Simulation summary

- BeCN₂ [No. 119]: r2SCAN conventional cell volume 75.60 Å³, number of formula units Z 2
- CaIrO₃ [No. 14]: r2SCAN volume of the conventional unit cell 237.6 Å³, number of atoms in the cell 20
- Te₂As₂S [No. 12]: PET-OMAD-S+D3(BJ) (machine-learned potential) unit cell volume (Z = 2) 231.6 Å³
- Ag2MnSiO4 [P-3m1]: PBE+D3(BJ) volume of the unit cell 102.5 Å³, number of formula units Z 1
- Cr₃FeCo₄ [No. 11]: MEAM (force field) unit cell volume (Z = 2) 181.7 Å³
- Eu₅O₅Br₃ [No. 156]: PBE cell volume (Z = 1) 281.4 Å³
- ThZrTiO₆ [No. 8]: r2SCAN unit cell volume (Z = 2) 248.8 Å³
- antifluorite Mg2Ge [Fm-3m]: r2SCAN unit cell volume (12 atoms) 258.1 Å³, volume per atom 21.51 Å³
- Ba₃ZrSn₂O₉ [No. 123]: SevenNet-0 (machine-learned potential) unit cell volume (Z = 1) 224.1 Å³, volume per atom 14.94 Å³
- AgSe₃ [No. 229]: PBEsol unit cell volume 162.9 Å³, number of atoms in the cell 8
- SnPbS₂ [No. 123]: PBE unit cell volume 104.0 Å³, number of atoms in the cell 4, volume per atom 26.01 Å³
- BaSr₃H₄As₄ [No. 44]: r2SCAN unit cell volume 593.0 Å³, number of formula units Z 2, volume per atom 24.71 Å³
- MoNAs [No. 36]: r2SCAN unit cell volume (12 atoms) 150.8 Å³
- brucite-type H₂NiO₂: rev-vdW-DF2 volume of the unit cell (5 atoms) 38.02 Å³, volume per atom 7.604 Å³
- ordered Co₂In₀.₅Al₀.₅ [No. 187]: LDA unit cell volume (6 atoms) 71.78 Å³, volume per atom 11.96 Å³
- TiNi12Si3 [Im-3m]: r2SCAN cell volume 340.5 Å³, number of formula units Z 2
- ZrCuSiAs-type LaZnAsO: r2SCAN+rVV10 unit cell volume 149.9 Å³, number of formula units Z 2
- InSiS₃ [No. 12]: r2SCAN+D3(BJ) unit-cell volume 444.0 Å³, number of formula units Z 4
- ordered RbGdTe₀.₅S₁.₅ [No. 156]: r2SCAN+rVV10 unit cell volume (8 atoms) 237.9 Å³
- SrPd₆Al₄ [No. 187]: r2SCAN volume of the unit cell 182.5 Å³, number of formula units Z 1
- MgSiN₂ [No. 160]: PBE conventional cell volume (hexagonal axes) 132.9 Å³, number of atoms in the cell 12
- SrZn₂PSb [No. 156]: revPBE unit cell volume 126.3 Å³, number of formula units Z 1, volume per atom 25.26 Å³
- Sc₆N₅ [No. 12]: r2SCAN volume of the unit cell (Z = 2) 276.1 Å³
- InNbO₄ [No. 119]: r2SCAN conventional cell volume (Z = 2) 167.4 Å³
- AgAlS₂ [No. 160]: r2SCAN+rVV10 unit cell volume (hexagonal axes) 218.6 Å³, number of formula units Z 3
- Li4Pd3Cu2 [P-1]: r2SCAN volume of the unit cell 118.6 Å³, number of atoms in the cell 9
- Ca₂Mg₂Pd₁₅ [No. 166]: r2SCAN unit-cell volume (hexagonal axes, 57 atoms) 975.3 Å³
- Bi₂Se₃ [No. 11]: PET-OMAD-S (machine-learned potential) cell volume V (10 atoms) 300.0 Å³
- Ta₄NiIr₇ [No. 12]: r2SCAN+rVV10 unit cell volume (24 atoms) 356.4 Å³
- ordered GeSe₀.₂₅S₀.₇₅ [No. 6]: rVV10 cell volume V 181.0 Å³, number of atoms in the cell 8, volume per atom 22.63 Å³
- Ba2Ca2Zn2BiAs3 [Cm]: PBEsol unit-cell volume (Z = 2) 550.3 Å³, volume per atom 27.51 Å³
- SnAl2HfO6 [P4/mmm]: MACE-MPA-0+D3(BJ) (machine-learned potential) cell volume 101.6 Å³, number of atoms in the cell 10